DFT results

Compound	Space group	Method	Saturation magnetization [T]	Fermi-level spin polarization [%]
tetragonal Fe₄Mn₂GeSi	P4̄m2, tetragonal	DFT-r2SCAN	1.86	-9